First-principles data

- trigonal CoLa2Sr [P-3m1, No. 164]: DFT-r2SCAN energy above hull (E_hull) 85 meV atom⁻¹, cohesive energy 3.56 eV per atom, total DOS at the Fermi energy 0.81 per eV per atom, γ_band 7.60 mJ/(mol K²), density 4.81 g/cc